[DFT-r2SCAN] Ta2O5 (tantalum oxide) (space group Pmmn), 600 K: κ_lat = 5.4 W/(m·K), phonon thermal conductivity of the isotopically pure crystal = 5.4 W/(m·K), lattice thermal conductivity of a polycrystal with 100 nm grains = 4.9 W/(m·K), lattice thermal diffusivity α_L = 2.0 mm²/s, isochoric heat capacity per unit volume = 2.75 MJ/(m³ K), heat-capacity-weighted anharmonic linewidth-to-frequency ratio in percent = 6.3
[DFT-r2SCAN] BaSr3Si2 (barium strontium silicide) (space group Pmc21), 300 K: a-axis phonon thermal conductivity κ_ph = 1.1 W/(m·K), κ_lat (b axis) = 1.1 W/(m·K), lattice thermal conductivity along the c axis = 1.0 W/(m·K)
[DFT-r2SCAN] YIn3S6 (yttrium indium sulfide) (space group P21/m), 600 K: κ_lat = 0.94 W/(m·K), phonon thermal conductivity of the isotopically pure crystal = 0.95 W/(m·K), lattice thermal conductivity of a polycrystal with 100 nm grains = 0.85 W/(m·K), lattice thermal diffusivity α_L = 0.51 mm²/s, isochoric heat capacity per unit volume = 1.87 MJ/(m³ K), heat-capacity-weighted anharmonic linewidth-to-frequency ratio in percent = 7.9
[r2SCAN+rVV10] Gd2NBr3 (space group P-1), 600 K: κ_lat = 0.59 W/(m·K), phonon thermal conductivity of the isotopically pure crystal = 0.59 W/(m·K), lattice thermal conductivity of a polycrystal with 100 nm grains = 0.55 W/(m·K), lattice thermal diffusivity α_L = 0.38 mm²/s, isochoric heat capacity per unit volume = 1.53 MJ/(m³ K), heat-capacity-weighted anharmonic linewidth-to-frequency ratio in percent = 7.6